DFT results

compound; space group; method; result
FScSe; P4/nmm, No. 129; r²SCAN; "volume of the unit cell 91.09 Å³; number of atoms in the cell 6"
COTi3; C2/c, No. 15; r²SCAN; "cell volume V 466.8 Å³; number of formula units Z 8"
CGe2; P3m1, No. 156; LDA; "unit cell volume 85.66 Å³; number of formula units Z 2"
KLuZr2O6 (potassium lutetium zirconium oxide); Pmm2, No. 25; SCAN; "unit cell volume 145.5 Å³; number of formula units Z 1"
NiIr5Si2; Fmm2; r²SCAN; "cell volume 425.9 Å³; number of atoms in the cell 32"
Ba3CaRh8In4 intermetallic; R-3m, No. 166; SevenNet-l3i5 (machine-learned potential); "unit-cell volume (hexagonal axes) 1212 Å³; number of atoms in the cell 48"
CaZn3 intermetallic; Pm-3m, No. 221; PBEsol; cell volume V (Z = 1) 75.87 Å³
C3N5Y; P2_1/m, No. 11; r2SCAN+rVV10; volume of the unit cell (54 atoms) 781.4 Å³
BCsSe3; P2_1/c, No. 14; PBE; "cell volume 623.8 Å³; number of formula units Z 4"
Al3Cu intermetallic; Pm-3m, No. 221; PET-OMAD-S (machine-learned potential); "cell volume 58.83 Å³; number of atoms in the cell 4"
HgZn7Te8 (mercury zinc telluride); Pm, No. 6; r²SCAN; unit cell volume (16 atoms) 469.8 Å³
Fe3Al2Si; P-3m1; PET-OMat-S (machine-learned potential); "volume of the unit cell 67.73 Å³; number of atoms in the cell 6"